DFT results

DFT (PBE) gives monoclinic RuNiGeSi (P2_1, no. 4) a volume of the unit cell of 104.5 Å³ and a number of formula units Z of 2.